Compound & Symmetry & Functional & Magnetisation [T] \\
\hline
MoTl3F7 & Cm & r²SCAN+U & 0.11 \\